Simulation summary

CaCeP2Pd2 [#164] by HSE → calculated band gap 0.0 eV
Bi2NTi6 [#164], neutral O interstitial defect (O(i)), 27-atom supercell, referenced to the pure elements by r²SCAN+D3(BJ) → formation enthalpy -4.2 eV